Calculated properties

Li7NBr4 in Imm2 was studied in r2SCAN+rVV10, where its lithium-7 quadrupolar coupling equals 0.745 MHz.